CaIn2Sb2 in P63/mmc was studied in r²SCAN+rVV10, where its crystal density equals 5.37 g/cc, its energy above the convex hull of competing phases equals -16 meV atom⁻¹, its cohesion energy equals 3.19 eV atom⁻¹ and its DOS at the Fermi level equals 0.03 per eV per atom.
Within DFT-r2SCAN, K₂MnVF₆ in No. 225 is found to have a crystal density of 3.47 g/cc, an energy above the convex hull of competing phases of 2 meV atom⁻¹ and a cohesion energy of 4.53 eV atom⁻¹.
NbBeSi in P63/mmc was studied in DFT-r2SCAN, where its crystal density equals 5.58 g/cc, its cohesion energy equals 5.41 eV atom⁻¹ and its DOS at the Fermi level equals 0.32 per eV per atom.
Within DFT-PBE, TiNb₂Sn in No. 40 is found to have a crystal density of 7.88 g/cc, a cohesion energy of 5.81 eV atom⁻¹ and a DOS at the Fermi level of 1.72 per eV per atom.